First-principles data

According to DFT-PBEsol, ZnGeS3 (R-3) has a cell volume V (hexagonal axes, Z = 6) of 568.7 Å³ and a volume per atom of 18.96 Å³.
According to PET-OMAD-S (machine-learned potential), Ga2AlP2Sb (Cm) has a cell volume V of 271.7 Å³ and a number of atoms in the cell of 12.
At the DFT-PBE level, Al3Fe2Sm (Pbcm) shows a cell volume V (Z = 4) of 403.4 Å³.
According to r²SCAN+rVV10, AlP (P63/mmc) has a cell volume V (4 atoms) of 102.9 Å³.
At the SCAN+rVV10 level, IrNiMg2 (Fm-3m) shows a cell volume V (16 atoms) of 220.5 Å³ and a volume per atom of 13.78 Å³.
At the r²SCAN+rVV10 level, InSbTe (P-3m1) shows a cell volume V (6 atoms) of 212.2 Å³.
According to DFT-HSE06, RuHfP (P-62m) has a cell volume V (9 atoms) of 132.9 Å³.
According to DFT-HSE06, K2HgSe2 (I4/mmm) has a cell volume V (Z = 2) of 388.8 Å³.
According to DFT-r2SCAN, Zr3HfCN3 (Pm-3m) has a cell volume V (8 atoms) of 97.44 Å³.
According to DFT-r2SCAN, Cr3V4 (Cm) has a cell volume V of 177.5 Å³ and a number of atoms in the cell of 14.
According to DFT-r2SCAN, IrScY (P-62m) has a cell volume V (9 atoms) of 195.8 Å³.
According to PBE+D3(BJ), wurtzite GaN (P63mc) has a cell volume V (Z = 2) of 46.07 Å³.
According to PET-MAD-S 1.6+D3(BJ) (machine-learned potential), ordered Cs1.5Na0.5PdH2 (Amm2) has a cell volume V (20 atoms) of 475.6 Å³ and a volume per atom of 23.78 Å³.
According to DFT-PBEsol, ordered In0.5Al0.5GaO3 (Cm) has a cell volume V of 221.4 Å³, a number of atoms in the cell of 20 and a volume per atom of 11.07 Å³.
At the DFT-r2SCAN level, AlCsSeS (Ama2) shows a cell volume V (16 atoms) of 584.2 Å³.
According to Stillinger-Weber (force field), Cd4Hg2S2Te3Se (Cm) has a cell volume V of 712.0 Å³ and a number of formula units Z of 2.
At the DFT-PBEsol level, Sn3Zn3Se2Te4 (C2/m) shows a cell volume V (Z = 2) of 603.8 Å³ and a volume per atom of 25.16 Å³.
At the DFT-PBEsol level, Ba3In2O6 (I4/mmm) shows a cell volume V of 375.3 Å³ and a number of formula units Z of 2.
At the DFT-r2SCAN level, AlPd3Mg2 (P-3m1) shows a cell volume V (6 atoms) of 90.54 Å³ and a volume per atom of 15.09 Å³.
According to SOGGA11, GeSi2 (I41/amd) has a cell volume V (Z = 4) of 248.9 Å³.
At the MACE-MPA-0 (machine-learned potential) level, ZrGeO4 (Cmmm) shows a cell volume V of 138.4 Å³ and a number of atoms in the cell of 12.
At the DFT-r2SCAN level, Pd9Te (P4/nmm) shows a cell volume V (20 atoms) of 312.6 Å³.
According to DFT-r2SCAN, InPd6Y2 (P-3m1) has a cell volume V (Z = 1) of 168.8 Å³.
At the HSE06+D3 level, AuAsS (Pca21) shows a cell volume V (12 atoms) of 263.0 Å³.
At the DFT-PBEsol level, IrFe3Si4 (R3) shows a cell volume V (hexagonal axes, 24 atoms) of 274.0 Å³.
According to DFT-r2SCAN, Sn4S6TeSe (R3m) has a cell volume V (hexagonal axes) of 916.4 Å³ and a number of atoms in the cell of 36.
At the DFT-PBEsol level, BaCaBi2O4I2 (Amm2) shows a cell volume V of 455.0 Å³, a number of atoms in the cell of 20 and a volume per atom of 22.75 Å³.
According to DFT-r2SCAN, AgRb5O2Se (P4/mmm) has a cell volume V of 293.6 Å³ and a number of formula units Z of 1.
According to r²SCAN+rVV10, ScOBr (Pmmn) has a cell volume V (Z = 2) of 120.8 Å³.
At the r²SCAN+rVV10 level, Ga3Sc6O2 (I4/mmm) shows a cell volume V of 394.2 Å³ and a number of atoms in the cell of 22.
At the DFT-PBEsol level, ZnPtHf (P21/m) shows a cell volume V of 100.5 Å³ and a number of formula units Z of 2.
At the DFT-HSE06 level, In2AuSrGe (I4mm) shows a cell volume V of 247.6 Å³ and a number of formula units Z of 2.